Simulation summary

We ran HSE06 hybrid DFT on N replacing O (N_O) in Sn(SeO3)2 [#14] (site 4e at 0.35 0.65 0.58) and found that its acceptor ionization energy (0/-) is 2.25 eV and its (0/-) acceptor level below the conduction band is 2.70 eV.

We ran r2SCAN+rVV10 on rock salt LaN [#225] and found that its longitudinal wave velocity vl is 5.82 km s⁻¹, its transverse sound velocity vt is 3.27 km s⁻¹ and its Debye temperature is 410 K. In the lab, LaN (Fm-3m) shows a Debye temperature of 300 K (B1, calorimetric, computed per mole of metal atoms only, low-temperature specific heat).

We ran r2SCAN+U on Bi2Fe2O7 [#227] and found that its D(EF) is 0.34 per eV per atom.

When Ag2CdSiTe4 [#121] is calculated with r2SCAN meta-GGA, the compression modulus is 45 GPa.

We ran r2SCAN meta-GGA on K2TlBiF6 [#146] and found that its computed bandgap is 4.46 eV.

When VRuCoSi3 [#160] (+1% biaxial strain in the (0001) plane) is calculated with WC, the density of states within about 0.2 eV of the Fermi energy is 0.756 states/eV per atom.

We ran r2SCAN meta-GGA on La3NiIr2Zn3 [#189] (remark: metallic, and in good metals electrons carry most of the heat) and found that its Pugh ratio (K/G) is 6.86, its longitudinal elastic wave velocity (vl) is 3.25 km s⁻¹, its shear sound velocity is 1.13 km s⁻¹, its average elastic wave velocity vm is 1.29 km s⁻¹, its Debye temperature is 140 K and its minimal lattice thermal conductivity (k_min) is 0.41 W m⁻¹ K⁻¹.

When Ti2Rh5ZnB2 [P4/mbm] is calculated with r2SCAN meta-GGA, the closest Rh–B contact distance is 2.14 Å, the closest Rh–Zn contact distance is 2.56 Å and the closest Ti–B contact distance is 2.56 Å.

We ran PET-OMAD-S (machine-learned potential) on NiAs-type IrSn [#194] (remark: without LO-TO splitting) and found that its maximum zone-center phonon frequency (no LO-TO splitting) is 175 cm-1.

We ran HSE06 hybrid DFT on the (1 1 0) facet of Cd4BeTe5 [#82] (terminated by half a layer of Te, with Cd beneath, from the bulk band edges) and found that its surface ionization potential (IP) is 6.11 eV.

When FrGdW2O8 [#15] is calculated with r2SCAN+U, the formation energy from the elements is -2.65 eV per atom.

When ZnCN2 [P42/mmc] is calculated with r2SCAN meta-GGA, the electronic part of the relative permittivity at the r²SCAN level is 3.56.

We ran r2SCAN meta-GGA on BeO2 [#205] (+2% biaxial strain in the (001) plane) and found that its strain energy is 5.513 meV/atom and its average in-plane normal stress (+ tensile, − compressive) is 6.451 GPa.

We ran r2SCAN meta-GGA on Mn3HgTe4 [#160] (remark: not the ground state) and found that its volume is 33.1 Å³ per atom.

When cubic ZnSe(110) grown on pyrochlore La2Zr2O7(110) is calculated with r2SCAN+rVV10, the ideal work of separation (W_sep) is 0.71 J m-2, the minimum interfacial distance is 1.96 Å and the interface dipole Δ is 1.59 eV.

We ran r2SCAN meta-GGA on Yb2Cu(BO3)2 [#12] and found that its magnitude of e²qQ/h at the B site is 2.68 MHz and its highest pure quadrupole resonance frequency of boron is 1.34 MHz.